First-principles data

r²SCAN predicts that hexagonal ZrFe3 in No. 194 has a product of resistivity and electron mean free path along the least favourable axis of 19.5 ×10⁻¹⁶ Ω m² and a spin polarization of the current of -3 %.

r²SCAN predicts that orthorhombic Y2GeSi in No. 26 has a product of resistivity and electron mean free path along the least favourable axis of 45.7 ×10⁻¹⁶ Ω m².

r²SCAN predicts that orthorhombic Y3Sc4Ir4 in No. 71 has a product of resistivity and electron mean free path along the least favourable axis of 46.0 ×10⁻¹⁶ Ω m².

r²SCAN predicts that RhPd3In4 in P4/mmm has a product of resistivity and electron mean free path along the least favourable axis of 12.9 ×10⁻¹⁶ Ω m².

r²SCAN+rVV10 gives orthorhombic SrCa2Cu2 in No. 36 a product of resistivity and electron mean free path along the least favourable axis of 25.9 ×10⁻¹⁶ Ω m².

r²SCAN predicts that Y4Sc3 in C2/m has a product of resistivity and electron mean free path along the least favourable axis of 65.1 ×10⁻¹⁶ Ω m².

r²SCAN gives tetragonal CaPd5In2 in No. 139 a product of resistivity and electron mean free path along the least favourable axis of 14.4 ×10⁻¹⁶ Ω m².

r²SCAN gives monoclinic V6AuGa in No. 12 a product of resistivity and electron mean free path along the least favourable axis of 22.5 ×10⁻¹⁶ Ω m² and a spin polarization of the current of 5 %.

r²SCAN predicts that SrCo4Si6 in I-42m has a product of resistivity and electron mean free path along the least favourable axis of 57.3 ×10⁻¹⁶ Ω m².

r²SCAN predicts that orthorhombic Sc2MnCo2 in No. 71 has a product of resistivity and electron mean free path along the least favourable axis of 21.3 ×10⁻¹⁶ Ω m² and a spin polarization of the current of 45 %.

r²SCAN predicts that rhombohedral Ca3LaAl8 in No. 160 has a product of resistivity and electron mean free path along the least favourable axis of 20.3 ×10⁻¹⁶ Ω m².